DFT results

When VO2 in Pca2_1 (u: 7.5, double counting: following, kelvin: 600) is calculated with PBEsol+DMFT at 600 K with U = 7.5 eV, paramagnetic, the DMFT bandgap Eg in the PM phase is 0.0 eV, the largest long-lived local moment along one axis in paramagnetic DMFT is 0.9 μB and the largest DMFT instantaneous on-site magnetic moment (z component) is 1.56 μB. Experimentally, VO2 (P21/c) has a band gap of 0.6 eV (298 K). We ran HSE06+D3 on valentinite (Sb2O3) and found that its formation enthalpy is -1.30 eV/atom. Experiment gives it a formation enthalpy of -1417 kJ/mol for Sb4O6 (orthorhombic, single crystal, 298 K).